Task: estimate the PBEsol+DMFT result for tetragonal PdWTiHf [P4mm, tetragonal] (lattice parameters set to HfTiNbPd values).
Answer: electronic heat capacity coefficient γ 6.704 mJ/(mol K²)

Task: estimate the PBEsol+DMFT result for monoclinic CuCsF5 [C2/m, monoclinic] (lattice parameters set to CsAgF5 values).
Answer: electronic heat capacity coefficient γ 3.185 mJ/(mol K²)

Q: What does PBEsol+DMFT give for orthorhombic AlCo2Si [Immm, orthorhombic]?
A: The electronic heat capacity coefficient γ is 21.960 mJ/(mol K²).

Q: What does PBEsol+DMFT give for a two-dimensional structure of monoclinic V2TaHfS8 [P2/m, monoclinic] (2 ML)?
A: The electronic heat capacity coefficient γ is 58.87 mJ/(mol K²).